First-principles data

## Na3Sr3AsSb2 (P-62m)
WC results
calculated band gap: 0.91 eV

## Li<sub>4</sub>S<sub>8</sub>Zr<sub>3</sub> (R-3m, no. 166)
DFT-r2SCAN results
modulus of rigidity: 18 GPa
Young's modulus E: 49 GPa

## CrFeV<sub>4</sub> (P4/mmm, no. 123), -1% biaxial strain in the (001) plane
PET-OMAD-S (machine-learned potential) results
softest optical mode frequency at q = 0 (negative if unstable): 118.4 cm^-1

## CoHfRhSn (F-43m, no. 216)
DFT-r2SCAN results
density of states at the Fermi level with spin-orbit coupling: 0.15 per eV per atom

## As<sub>4</sub>BeSn<sub>2</sub>Zn (I-4, no. 82), Cr on the Sn site (CrSn), site 2d at 0 0.5 0.75
r2SCAN with HSE06 band edges results
N<sub>unpaired</sub> (q = 0): 2
N<sub>unpaired</sub> (q = -1): 3
N<sub>unpaired</sub> (q = -2): 4

## cobalt(III) fluoride (CoF<sub>3</sub>) (C2/m, no. 12)
r2SCAN+U+rVV10 results
E_above_hull: 91 meV/atom
crystallographic density D<sub>x</sub>: 3.79 g/cm^3
experiment: CoF3 (R-3c): density = 3.89 g/cm³ (293 K)

## Hg<sub>4</sub>MgSeTe<sub>5</sub>Zn (Cm, no. 8)
DFT-PBEsol results
ΔH<sub>f</sub>: -0.32 eV per atom

## IrScTi (P-62m, no. 189)
DFT-r2SCAN results
imaginary part of the interband dielectric function at 3 eV: 16
imaginary part of the interband dielectric function at 5 eV: 10

## Cr<sub>0.5</sub>W<sub>0.5</sub>B (I4<sub>1</sub>/amd, no. 141), random alloy
DFT-r2SCAN results
energy of mixing: 19.0 meV/atom
enthalpic interaction parameter: 0.152 eV per shared site
crystallographic density D<sub>x</sub>: 11.3 g/cm^3
excess volume relative to Vegard's law: 2.3 %

## ordered Hg<sub>0.5</sub>Cd<sub>0.5</sub>Te (R3m, no. 160)
HSE06+D3, of the electrons alone, at long wavelengths results
optical anisotropy Δn: 0.058
refractive index: 3.026

## Ca<sub>2</sub>Li<sub>4</sub>MgN<sub>6</sub>Si<sub>2</sub> (C2/m, no. 12), holes
HSE06 with spin–orbit coupling results
Seebeck coefficient at 600 K and a carrier concentration of 1e+18 cm⁻³: 772 uV/K
Seebeck coefficient at 600 K and a carrier concentration of 1e+19 cm⁻³: 574 uV/K
Seebeck coefficient at 600 K and a carrier concentration of 1e+20 cm⁻³: 377 uV/K
Seebeck coefficient at 600 K and a carrier concentration of 1e+21 cm⁻³: 186 uV/K

## (100) BeGeN<sub>2</sub> surface (Pna2<sub>1</sub>, no. 33)
DFT-r2SCAN results
surface energy: 2.19 J m⁻²

## Au<sub>7</sub>BiIn<sub>2</sub> (Cmmm, no. 65)
DFT-r2SCAN results
color coordinate L*: 87
CIELAB a* (+ red, − green): 0.00
b* coordinate in CIELAB colour space: 3
chroma C*: 3

## Ti<sub>3</sub>Al(10-10) (P6<sub>3</sub>/mmc) deposited on Bi<sub>2</sub>O<sub>2</sub>Se(112) (I4/mmm)
r2SCAN+rVV10 results
shortest distance across the interface: 1.85 angstrom

## TaC(100) (Fm-3m) deposited on Rb<sub>2</sub>S<sub>3</sub>(110) (Cmc2<sub>1</sub>)
r2SCAN+rVV10 results
remark: this method failed a lab check: work of separation
work of separation per unit area: 0.481 J m⁻²

## Ba2TiVO6 (I4/mmm)
DFT-HSE06 results
largest magnitude of the magnetisation integrated over one V-centred atomic sphere: 0.78 μB

## Cu<sub>3</sub>O<sub>7</sub>PbTe (Pnma, no. 62)
DFT-r2SCAN results
Cu spin moment magnitude (with SOC): 0.63 μB

## Br<sub>6</sub>PdSr (R-3, no. 148), +2% uniaxial strain along [1-100]
DFT-PBEsol results
volume per atom: 29.4 A^3/atom

## H<sub>4</sub>IrMgNa (P2<sub>1</sub>/m, no. 11)
DFT-r2SCAN results
size of the Mg NMR quadrupolar coupling C<sub>Q</sub>: 14.0 MHz
highest ν<sub>NQR</sub>(Mg): 3.93 MHz

## AgAsMn<sub>3</sub> (P-4m2, no. 115)
DFT-r2SCAN results
net spin moment: 0.00 μB per atom

## AsNaSe<sub>2</sub> (R3m, no. 160)
DFT-PBEsol results
softest optical mode frequency at q = 0 (negative if unstable): 89.28 cm^-1
average electronic part of the relative permittivity: 14.45
n<sub>∞</sub> (orientational average): 3.801

## Pd(111) on Na<sub>2</sub>O(111)
r2SCAN+rVV10 with HSE06 band edges results
barrier height Φ<sub>Bn</sub>: 2.54 eV

## MnRb<sub>3</sub>S<sub>3</sub> (P2<sub>1</sub>/c, no. 14)
r2SCAN+rVV10 results
E_above_hull: 24 meV/atom
cohesive energy (E<sub>coh</sub>): 3.42 eV per atom
crystallographic density D<sub>x</sub>: 3.24 g/cm^3

## Se<sub>2</sub>Sr (Pnma, no. 62)
r2SCAN+rVV10 shifted to the HSE06 gap results
real part of the refractive index for E ∥ a at 589 nm: 3.89
refractive index along the b axis at 589 nm: 7.05
refractive index n<sub>c</sub> at 589 nm: 3.07